Calculated properties

FeAs4 in C2/m, T = 600 K by r2SCAN -> frequency at which the normalised accumulated lattice thermal conductivity for 100 nm crystallites reaches 50% 105 cm⁻¹, frequency at which the normalised accumulated lattice thermal conductivity for 100 nm crystallites reaches 90% 207 cm⁻¹
La6MnSn2S14 in P3, T = 300 K by r2SCAN -> frequency at which the normalised accumulated lattice thermal conductivity for 100 nm crystallites reaches 50% 37 cm⁻¹, frequency at which the normalised accumulated lattice thermal conductivity for 100 nm crystallites reaches 90% 83 cm⁻¹
LiB13C2 in Imma, T = 600 K by r2SCAN -> frequency at which the normalised accumulated lattice thermal conductivity for 100 nm crystallites reaches 50% 206 cm⁻¹, frequency at which the normalised accumulated lattice thermal conductivity for 100 nm crystallites reaches 90% 617 cm⁻¹
TlRaIO6 in P312, T = 600 K by r2SCAN -> frequency at which the normalised accumulated lattice thermal conductivity for 100 nm crystallites reaches 50% 37 cm⁻¹, frequency at which the normalised accumulated lattice thermal conductivity for 100 nm crystallites reaches 90% 189 cm⁻¹
Sr2Ca3Sb4 in P21/c, T = 600 K by r2SCAN+rVV10 -> frequency at which the normalised accumulated lattice thermal conductivity for 100 nm crystallites reaches 50% 34 cm⁻¹, frequency at which the normalised accumulated lattice thermal conductivity for 100 nm crystallites reaches 90% 99 cm⁻¹
CaAs2 in P21/m, T = 300 K by r2SCAN -> frequency at which the normalised accumulated lattice thermal conductivity for 100 nm crystallites reaches 50% 73 cm⁻¹, frequency at which the normalised accumulated lattice thermal conductivity for 100 nm crystallites reaches 90% 166 cm⁻¹
Ag2AsPS4 in P1, at 300 K by r2SCAN+rVV10 -> frequency at which the normalised accumulated lattice thermal conductivity for 100 nm crystallites reaches 50% 31 cm⁻¹, frequency at which the normalised accumulated lattice thermal conductivity for 100 nm crystallites reaches 90% 96 cm⁻¹
InGeWO6 in P42nm, at 600 K by r2SCAN+U -> frequency at which the normalised accumulated lattice thermal conductivity for 100 nm crystallites reaches 50% 94 cm⁻¹, frequency at which the normalised accumulated lattice thermal conductivity for 100 nm crystallites reaches 90% 239 cm⁻¹
Zr3Ni3Sb4 in I-43d, T = 300 K by r2SCAN -> frequency at which the normalised accumulated lattice thermal conductivity for 100 nm crystallites reaches 50% 66 cm⁻¹, frequency at which the normalised accumulated lattice thermal conductivity for 100 nm crystallites reaches 90% 141 cm⁻¹
Tl2B2Se7 in C2/c, T = 600 K by r2SCAN+rVV10 -> frequency at which the normalised accumulated lattice thermal conductivity for 100 nm crystallites reaches 50% 21 cm⁻¹, frequency at which the normalised accumulated lattice thermal conductivity for 100 nm crystallites reaches 90% 125 cm⁻¹
Ba6SnNb4O18 in R-3m, T = 300 K by r2SCAN -> frequency at which the normalised accumulated lattice thermal conductivity for 100 nm crystallites reaches 50% 63 cm⁻¹, frequency at which the normalised accumulated lattice thermal conductivity for 100 nm crystallites reaches 90% 306 cm⁻¹
Li2SnTeO6 in Pnn2, T = 300 K by r2SCAN -> frequency at which the normalised accumulated lattice thermal conductivity for 100 nm crystallites reaches 50% 67 cm⁻¹, frequency at which the normalised accumulated lattice thermal conductivity for 100 nm crystallites reaches 90% 231 cm⁻¹
Ba2GeN2 in Cmce, at 300 K by r2SCAN -> frequency at which the normalised accumulated lattice thermal conductivity for 100 nm crystallites reaches 50% 43 cm⁻¹, frequency at which the normalised accumulated lattice thermal conductivity for 100 nm crystallites reaches 90% 215 cm⁻¹
β-B2O3 in Cmc21, at 600 K by r2SCAN -> frequency at which the normalised accumulated lattice thermal conductivity for 100 nm crystallites reaches 50% 240 cm⁻¹, frequency at which the normalised accumulated lattice thermal conductivity for 100 nm crystallites reaches 90% 582 cm⁻¹
Ca2Sn3O8 in C2/m, at 600 K by r2SCAN -> frequency at which the normalised accumulated lattice thermal conductivity for 100 nm crystallites reaches 50% 77 cm⁻¹, frequency at which the normalised accumulated lattice thermal conductivity for 100 nm crystallites reaches 90% 210 cm⁻¹
anorpiment (As2S3) in P-1, at 300 K by r2SCAN+rVV10 -> frequency at which the normalised accumulated lattice thermal conductivity for 100 nm crystallites reaches 50% 38 cm⁻¹, frequency at which the normalised accumulated lattice thermal conductivity for 100 nm crystallites reaches 90% 151 cm⁻¹